Computed values

| Compound | Space group | System | Theory | Remark | Result | expt. |
|---|---|---|---|---|---|---|
| Fe3CoPdIr | P3m1 | - | PBEsol | doubtful | magnetocrystalline anisotropy energy (positive for an easy axis) -0.289 meV per atom; MAE per unit volume (positive for easy-axis anisotropy) -3.718 MJ/m³ | - |
| Ca2Ir4GaP3 | P-4m2, #115 | - | r²SCAN | - | principal component of the electric field gradient at the calcium site 1.40 ×10²¹ V/m²; electric field gradient asymmetry η at the calcium nucleus 0.48; Ca quadrupolar coupling constant CQ (absolute value) 1.38 MHz; frequency of the uppermost Ca NQR line 0.289 MHz; principal component of the electric field gradient at the gallium site -5.33 ×10²¹ V/m²; electric field gradient asymmetry η at the gallium nucleus 0.00 | - |
| LaAgAl3 | Cmcm | - | r²SCAN | - | Im ε_inter at ħω = 3 eV 16; Im ε_inter at ħω = 5 eV 7.4 | - |
| Ta3In | P4/mmm, #123 | +2.4% uniaxial strain along [001] | LDA | - | volume 18.1 Å³ per atom | - |
| Sr4Pt | Cmce | - | r²SCAN+rVV10 | - | width of the hyperbolic frequency range 0.00 eV; mean ε2 over 800–2500 nm (interband only, no Drude term) 31 | - |
| SrCaMgSbAs | Cmc21, #36 | point defect O(As) | r²SCAN+rVV10 with HSE06 band edges | - | emission linewidth at 300 K for hole capture by the 0 charge state 0.37 eV | - |
| Ni6PdPt3 | P21/m, #11 | - | r²SCAN | - | plasma frequency 4.51 eV; Fermi velocity vF (rms) 3.33 ×10⁵ m/s; ρλ 12.5 ×10⁻¹⁶ Ω m²; smallest principal plasma frequency 4.37 eV; plasma frequency along the direction where it is highest 4.59 eV; resistivity scaling figure of merit ρλ for the best axis 11.6 ×10⁻¹⁶ Ω m² | - |
| vertical ZrNI/GaS heterostructure of monolayers | - | - | r²SCAN+rVV10 with HSE06 band edges | this method failed a lab check: barrier for holes | valence-band edge of GaS above that of ZrNI -1.44 eV | - |
| Ag2ZnSnS2Se2 | Fmm2, #42 | - | r²SCAN | - | ΔHf -0.45 eV per atom | - |
| IrTe8I5 | P-1, #2 | - | r²SCAN+rVV10 | - | hole effective mass mh* at 22° from [100] 0.90 m₀; mh* at 11° from [1−11] 1.7 m₀; mh* at 16° from [011] 5.9 m₀ | - |
| BaSrGe | Pnma, #62 | p-type transport | r²SCAN with spin–orbit coupling | The undoped crystal's own electrons and holes change the coefficient by 10 μV/K or more up to 10¹⁸ per cm³ at 300 K, up to 10¹⁹ at 600 K and up to 10²⁰ at 900 K, and the second set's often at heavier doping and lower temperature too. Those values, of which some even have their sign reversed, hang on the gap, and on giving electrons and holes the same relaxation time. r2SCAN usually makes a gap too narrow. HSE06 gives these bands a gap of 0.36 eV | thermopower at 900 K for a doping level of 1e+18 cm⁻³ -43 μV/K; thermopower at 900 K for a doping level of 1e+19 cm⁻³ 36 μV/K; thermopower at 900 K for a doping level of 1e+20 cm⁻³ 178 μV/K; thermopower at 900 K for a doping level of 1e+21 cm⁻³ 91 μV/K | - |
| Mg2Ni5AlB2 | P4/mbm, #127 | - | r²SCAN | - | Al quadrupolar coupling constant CQ (absolute value) 1.65 MHz; frequency of the uppermost Al NQR line 0.495 MHz; principal component of the electric field gradient at the boron site -0.48 ×10²¹ V/m²; electric field gradient asymmetry η at the boron nucleus 0.53; B quadrupolar coupling constant CQ (absolute value) 0.474 MHz; frequency of the uppermost B NQR line 0.248 MHz | - |
| Ca3Pd4Zn4 | Immm | - | r²SCAN | - | theoretical band gap 0.00 eV | - |
| NaMnCl3 | R-3, #148 | +1.5% biaxial strain in the (11-20) plane | PBEsol+DMFT | - | maximum long-time d-shell magnetic moment in the paramagnetic phase 4.882 μB; max. instantaneous d moment 4.894 μB | - |
| TaNbAu4 | Cmmm, #65 | - | r²SCAN | - | elastic tensor component C44 70.4 GPa; elastic tensor component C55 49.3 GPa; elastic tensor component C66 70.0 GPa | - |
| GaSb | - | Zn(Ga)–Zn(Ga) | r²SCAN | - | lowest energy found at a separation of 6.13 Å relative to the nearest-neighbor pair (charge state -2) -0.08 eV | - |
| Y2Pd4Al3 | Cmce | - | r²SCAN | - | mean Y Bader volume 15.2 Å³; mean Pd Bader volume 25.6 Å³; mean Al Bader volume 9.3 Å³ | - |
| PbAs2O6 | P-31m, #162 | point defect Si(As), in the growth that favours it most | r²SCAN with HSE06 band edges | further charges may be stable | energy of defect formation with the Fermi level at the gap centre 0.45 eV | - |
| Sr2Ir2Al | C2/c | - | r²SCAN | - | bare conduction-electron plasma energy Ep 2.69 eV; minimum unscreened plasma energy over polarizations 2.29 eV; ħω of the lowest plasmon 10.99 eV; solar energy absorption of an opaque layer 52 %; T_lum (film thickness 10 nm) 30 %; width of the hyperbolic frequency range 0.00 eV | - |
| amorphous Ge36Si27Te21Se16 | - | - | r²SCAN with HSE06's shift | a learned potential made the glass; this method failed a lab check: Tauc gap, between like materials | theoretical Tauc gap 0.766 eV | - |
| AgMgIn4Se8 | R3m | - | r²SCAN+rVV10 | - | real permittivity ε′ at 633 nm 7.1; dielectric loss factor ε″ at 633 nm wavelength 2.2 | - |
| ScTiTe4 | P2/m, #10 | - | r²SCAN+rVV10 | - | electronic density of states N(EF) with SO coupling 0.31 per eV per atom | - |
| Ba4AlNbO8 | P21/c, #14 | - | r²SCAN | - | shortest Al–O distance 1.76 Å; shortest Nb–O distance 1.90 Å; shortest Ba–O distance 2.51 Å | - |
| theta-Al2O3 | C2/m | Mg on Al's site next to interstitial H | HSE06 | - | pairing energy (EF at the VBM, positive if bound) 0.27 eV; pairing energy (EF at midgap, positive if bound) 0.86 eV; pairing energy (EF at the CBM, positive if bound) -0.41 eV; pairing energy (neutral pair from neutral constituents, positive if bound) 5.70 eV | - |
| KGdThTe6 | Amm2 | - | r²SCAN+rVV10 | - | Gd spin moment magnitude (with SOC) 7.03 μB; net spin moment μS from a spin-orbit calculation 7.00 μB per formula unit | - |
| Rb6AsP | P-6m2, #187 | - | r²SCAN with spin–orbit coupling | - | hole-band spin splitting 0.00 meV; CB spin splitting 0.00 meV | - |
| Ba4FeTaO8(0 1 0) surface | Cmmm, #65 | terminated by Ba2O2 over FeTaO4 | r²SCAN+U | - | theoretical band gap energy at the crystal face 2.08 eV | - |
| NaCl (100)/LiF (100) heterointerface, fit 2 | - | - | r²SCAN+rVV10 with HSE06 band edges | - | valence-band edge of NaCl above that of LiF 1.84 eV; conduction-band edge of NaCl above that of LiF -3.33 eV | - |
| KTi2H2F11(0 0 1) surface | P-1, #2 | terminated by F over K | r²SCAN | - | surface energy γ 0.11 J m⁻² | - |
| Li2C2O2N8·4H2O | P-1, #2 | - | r²SCAN+rVV10 | - | principal component of the electric field gradient at the lithium site 0.059 ×10²¹ V/m²; electric field gradient asymmetry η at the lithium nucleus 0.66; Li quadrupolar coupling constant CQ (absolute value) 0.057 MHz; frequency of the uppermost Li NQR line 0.030 MHz; principal component of the electric field gradient at the carbon site 1.38 ×10²¹ V/m²; electric field gradient asymmetry η at the carbon nucleus 0.47 | - |
| Sr3Cu2Sc2O5S2 | I4/mmm | - | PBE0 | - | theoretical minimum direct band gap 3.75 eV | band gap = 3.14 eV (undoped) |
| WCo4Al3 | I4/mmm, #139 | - | WC | - | magnetic moment per atom 0.37 Bohr magnetons per atom | - |